Calculated properties

According to r2SCAN, Ca4SbSe2Cl [I4/mmm] (on the lattice of Ca4AsSe2Cl) has a GH of 33.03 GPa, a Young's modulus (Voigt–Reuss–Hill average) of 82.46 GPa, an elastic stiffness constant C11 of 139.5 GPa, an elastic stiffness constant C12 of 20.52 GPa and an elastic stiffness constant C13 of 19.49 GPa.
At the PET-OMAD-S (machine-learned potential) level, GaAlAsN [P3m1] shows a GH of 24.59 GPa, a Young's modulus (Voigt–Reuss–Hill average) of 67.81 GPa, an elastic stiffness constant C11 of 112.6 GPa, an elastic stiffness constant C12 of 86.70 GPa, an elastic stiffness constant C13 of 60.11 GPa and an elastic stiffness constant C33 of 212.5 GPa.
At the PET-OMat-S (machine-learned potential) level, LiMg₂Ir₃Ni₃Ga₃ [No. 44] shows a GH of 57.11 GPa, a Young's modulus (Voigt–Reuss–Hill average) of 152.2 GPa, a highest Γ-point phonon frequency of the simulation cell of 451.4 cm⁻¹, an alloy formation enthalpy from the F4̄3m parent compounds MgIrNiGa and LiIrNiGa of -2.996 meV per atom, a Poisson's ratio (Voigt–Reuss–Hill average) of 0.333 and a longitudinal wave speed cL in a polycrystal of 4.646 km s⁻¹.
According to PET-MAD-S 1.6 (machine-learned potential), Cu4Ag2Al9 [C2/m] has a GH of 38.36 GPa, a Young's modulus (Voigt–Reuss–Hill average) of 101.8 GPa, a configurational energy (C2 ordering taken as zero) of 2.510 meV per atom, a Poisson's ratio (Voigt–Reuss–Hill average) of 0.327, a longitudinal wave speed cL in a polycrystal of 5.278 km s⁻¹ and a S-wave velocity of the polycrystalline material of 2.677 km s⁻¹.
At the PET-OMat-S (machine-learned potential) level, W₂Fe₃Sb [No. 194] shows a GH of 77.68 GPa, a Young's modulus (Voigt–Reuss–Hill average) of 207.3 GPa, an elastic stiffness constant C11 of 357.2 GPa, an elastic stiffness constant C12 of 187.0 GPa, an elastic stiffness constant C13 of 136.2 GPa and an elastic stiffness constant C33 of 275.3 GPa.
At the PET-OMat-S (machine-learned potential) level, NbTa3Si2 [Fmm2] shows a GH of 108.6 GPa, a Young's modulus (Voigt–Reuss–Hill average) of 278.0 GPa, a Poisson's ratio (Voigt–Reuss–Hill average) of 0.280, a longitudinal wave speed cL in a polycrystal of 5.499 km s⁻¹, a S-wave velocity of the polycrystalline material of 3.040 km s⁻¹ and a θD from the mean sound velocity of 397.8 K.
According to SevenNet-l3i5 (machine-learned potential), AgGaSTe [No. 24] has a GH of 12.60 GPa, a Young's modulus (Voigt–Reuss–Hill average) of 34.55 GPa, a highest Γ-point phonon frequency of the simulation cell of 290.8 cm⁻¹, a Poisson's ratio (Voigt–Reuss–Hill average) of 0.371, a longitudinal wave speed cL in a polycrystal of 3.425 km s⁻¹ and a S-wave velocity of the polycrystalline material of 1.551 km s⁻¹.
According to r2SCAN, RuNiSi [No. 129] (remark: doubtful: the cell is unstable against strain in DFT) has a GH of 83.48 GPa, a Young's modulus (Voigt–Reuss–Hill average) of 223.7 GPa, an elastic stiffness constant C11 of 270.4 GPa, an elastic stiffness constant C12 of 224.5 GPa, an elastic stiffness constant C13 of 178.7 GPa and an elastic stiffness constant C33 of 405.0 GPa.
At the PET-OMAD-S (machine-learned potential) level, WTi₂Si₂C₅ [No. 160] shows a GH of 65.42 GPa, a Young's modulus (Voigt–Reuss–Hill average) of 176.3 GPa, an elastic stiffness constant C11 of 313.8 GPa, an elastic stiffness constant C12 of 123.5 GPa, an elastic stiffness constant C13 of 125.8 GPa and an elastic stiffness constant C33 of 364.9 GPa.
According to PBEsol, BeHg₄Se₅ [No. 82] has a GH of 18.64 GPa, a Young's modulus (Voigt–Reuss–Hill average) of 50.31 GPa, an elastic stiffness constant C11 of 74.77 GPa, an elastic stiffness constant C12 of 42.26 GPa, an elastic stiffness constant C13 of 48.66 GPa and an elastic stiffness constant C33 of 71.89 GPa.
According to PBEsol, Na₃WO₃F₃ [No. 146] has a GH of 25.09 GPa, a Young's modulus (Voigt–Reuss–Hill average) of 64.05 GPa, an elastic stiffness constant C11 of 88.90 GPa, an elastic stiffness constant C12 of 36.59 GPa, an elastic stiffness constant C13 of 29.69 GPa and an elastic stiffness constant C33 of 66.17 GPa.
At the EAM (force field) level, Ta₃Mo₅ [No. 155] shows a GH of 83.68 GPa, a Young's modulus (Voigt–Reuss–Hill average) of 221.7 GPa, an elastic stiffness constant C11 of 316.9 GPa, an elastic stiffness constant C12 of 146.1 GPa, an elastic stiffness constant C13 of 170.8 GPa and an elastic stiffness constant C33 of 288.3 GPa.
According to PET-OMat-S (machine-learned potential), BaBe₂NiB₂O₆F₂ [No. 147] has a GH of 69.10 GPa, a Young's modulus (Voigt–Reuss–Hill average) of 169.8 GPa, an elastic stiffness constant C11 of 294.4 GPa, an elastic stiffness constant C12 of 86.41 GPa, an elastic stiffness constant C13 of 41.52 GPa and an elastic stiffness constant C33 of 118.2 GPa.
At the SevenNet-0 (machine-learned potential) level, MgTa2O6 [C2/m] shows a GH of 45.36 GPa, a Young's modulus (Voigt–Reuss–Hill average) of 119.4 GPa, a Poisson's ratio (Voigt–Reuss–Hill average) of 0.316, a longitudinal wave speed cL in a polycrystal of 4.917 km s⁻¹, a S-wave velocity of the polycrystalline material of 2.550 km s⁻¹ and a θD from the mean sound velocity of 363.7 K.
At the PET-OMAD-S (machine-learned potential) level, ScTiCu₄GeAl [No. 123] shows a GH of 34.34 GPa, a Young's modulus (Voigt–Reuss–Hill average) of 93.91 GPa, an elastic stiffness constant C11 of 188.4 GPa, an elastic stiffness constant C12 of 64.72 GPa, an elastic stiffness constant C13 of 111.1 GPa and an elastic stiffness constant C33 of 121.3 GPa.
According to SevenNet-l3i5+D3(BJ) (machine-learned potential), Y₂SSe₂ [No. 160] (with the lattice vectors of Bi₂SSe₂) has a GH of 13.77 GPa, a Young's modulus (Voigt–Reuss–Hill average) of 35.91 GPa, an elastic stiffness constant C11 of 86.03 GPa, an elastic stiffness constant C12 of 26.10 GPa, an elastic stiffness constant C13 of 16.07 GPa and an elastic stiffness constant C33 of 28.90 GPa.
At the PET-OMat-S (machine-learned potential) level, HfZrSi₂C₄ [No. 156] shows a GH of 34.81 GPa, a Young's modulus (Voigt–Reuss–Hill average) of 97.32 GPa, an elastic stiffness constant C11 of 279.1 GPa, an elastic stiffness constant C12 of 93.42 GPa, an elastic stiffness constant C13 of 89.89 GPa and an elastic stiffness constant C33 of 329.2 GPa.
At the PET-OMAD-S+D3(BJ) (machine-learned potential) level, MgCd4S2Te3 [R3m] shows a GH of 13.04 GPa, a Young's modulus (Voigt–Reuss–Hill average) of 35.95 GPa, an elastic stiffness constant C11 of 70.46 GPa, an elastic stiffness constant C12 of 39.14 GPa, an elastic stiffness constant C13 of 36.12 GPa and an elastic stiffness constant C33 of 80.20 GPa.
According to PBEsol, Sn3Si2Ge [Imm2] has a GH of 36.70 GPa, a Young's modulus (Voigt–Reuss–Hill average) of 91.16 GPa, a Poisson's ratio (Voigt–Reuss–Hill average) of 0.242, a Vickers hardness (empirical model) of 5.541 GPa and a longitudinal wave speed cL in a polycrystal of 4.681 km s⁻¹.
According to PET-OMat-S (machine-learned potential), EuAgAl3 [I4mm] has a GH of 33.01 GPa, a Young's modulus (Voigt–Reuss–Hill average) of 84.14 GPa, an elastic stiffness constant C11 of 95.07 GPa, an elastic stiffness constant C12 of 35.49 GPa, an elastic stiffness constant C13 of 51.19 GPa and an elastic stiffness constant C33 of 96.21 GPa.
According to PET-OMat-S (machine-learned potential), Sr₂Cu₂GeSi [No. 99] has a GH of 29.01 GPa, a Young's modulus (Voigt–Reuss–Hill average) of 71.61 GPa, an elastic stiffness constant C11 of 100.6 GPa, an elastic stiffness constant C12 of 20.77 GPa, an elastic stiffness constant C13 of 30.53 GPa and an elastic stiffness constant C33 of 53.15 GPa.
At the SevenNet-l3i5 (machine-learned potential) level, KNa2POS3 [Cm] shows a GH of 9.61 GPa, a Young's modulus (Voigt–Reuss–Hill average) of 25.14 GPa, a Poisson's ratio (Voigt–Reuss–Hill average) of 0.308, a longitudinal wave speed cL in a polycrystal of 4.086 km s⁻¹, a S-wave velocity of the polycrystalline material of 2.153 km s⁻¹ and a θD from the mean sound velocity of 252.6 K.
According to PET-OMAD-S (machine-learned potential), Ca₂MgSe₃ [No. 164] has a GH of 33.55 GPa, a Young's modulus (Voigt–Reuss–Hill average) of 83.22 GPa, an elastic stiffness constant C11 of 95.01 GPa, an elastic stiffness constant C12 of 30.17 GPa, an elastic stiffness constant C13 of 34.17 GPa and an elastic stiffness constant C33 of 93.68 GPa.
According to MACE-MPA-0 (machine-learned potential), Co₈InSiAl₆ [No. 69] has a GH of 99.93 GPa, a Young's modulus (Voigt–Reuss–Hill average) of 253.9 GPa, a Poisson's ratio (Voigt–Reuss–Hill average) of 0.270, a longitudinal wave speed cL in a polycrystal of 6.850 km s⁻¹, a S-wave velocity of the polycrystalline material of 3.843 km s⁻¹ and a θD from the mean sound velocity of 557.6 K.
According to SevenNet-l3i5 (machine-learned potential), V3Cu [Cmmm] has a GH of 40.33 GPa, a Young's modulus (Voigt–Reuss–Hill average) of 111.2 GPa, a Poisson's ratio (Voigt–Reuss–Hill average) of 0.378, a longitudinal wave speed cL in a polycrystal of 5.498 km s⁻¹, a S-wave velocity of the polycrystalline material of 2.432 km s⁻¹ and a θD from the mean sound velocity of 346.0 K.
According to PBEsol, SrSnS2 [P4/mmm] has a GH of 29.70 GPa, a Young's modulus (Voigt–Reuss–Hill average) of 76.04 GPa, an elastic stiffness constant C11 of 99.46 GPa, an elastic stiffness constant C12 of 55.03 GPa, an elastic stiffness constant C13 of 18.18 GPa and an elastic stiffness constant C33 of 137.1 GPa.
At the PET-OMat-S (machine-learned potential) level, Mo3Au5 [Pmm2] shows a GH of 47.82 GPa, a Young's modulus (Voigt–Reuss–Hill average) of 129.8 GPa, a Poisson's ratio (Voigt–Reuss–Hill average) of 0.357, a longitudinal wave speed cL in a polycrystal of 3.745 km s⁻¹, a S-wave velocity of the polycrystalline material of 1.766 km s⁻¹ and a θD from the mean sound velocity of 229.1 K.
At the MACE-MPA-0 (machine-learned potential) level, PtCuAg₂ [No. 99] shows a GH of 41.37 GPa, a Young's modulus (Voigt–Reuss–Hill average) of 110.9 GPa, an elastic stiffness constant C11 of 188.6 GPa, an elastic stiffness constant C12 of 61.96 GPa, an elastic stiffness constant C13 of 102.4 GPa and an elastic stiffness constant C33 of 133.7 GPa.
According to EAM (force field), Zr₈Co₂CuNi [No. 89] has a GH of 34.97 GPa, a Young's modulus (Voigt–Reuss–Hill average) of 95.91 GPa, an elastic stiffness constant C11 of 148.9 GPa, an elastic stiffness constant C12 of 125.9 GPa, an elastic stiffness constant C13 of 101.2 GPa and an elastic stiffness constant C33 of 165.7 GPa.
At the SevenNet-0 (machine-learned potential) level, YSc₂GaN₄ [No. 6] shows a GH of 47.78 GPa, a Young's modulus (Voigt–Reuss–Hill average) of 127.0 GPa, a Poisson's ratio (Voigt–Reuss–Hill average) of 0.329, a longitudinal wave speed cL in a polycrystal of 6.471 km s⁻¹, a S-wave velocity of the polycrystalline material of 3.266 km s⁻¹ and a θD from the mean sound velocity of 451.1 K.
According to MACE-MPA-0 (machine-learned potential), Rb₂AuBr₃Cl [No. 38] has a GH of 4.58 GPa, a Young's modulus (Voigt–Reuss–Hill average) of 11.56 GPa, a Poisson's ratio (Voigt–Reuss–Hill average) of 0.261, a longitudinal wave speed cL in a polycrystal of 1.912 km s⁻¹, a S-wave velocity of the polycrystalline material of 1.087 km s⁻¹ and a θD from the mean sound velocity of 105.8 K.
At the MACE-MPA-0 (machine-learned potential) level, NbCoSi [F-43m] shows a GH of 84.08 GPa, a Young's modulus (Voigt–Reuss–Hill average) of 220.8 GPa, an elastic stiffness constant C11 of 301.4 GPa, an elastic stiffness constant C12 of 144.0 GPa, an elastic stiffness constant C44 of 87.89 GPa and a Poisson's ratio (Voigt–Reuss–Hill average) of 0.313.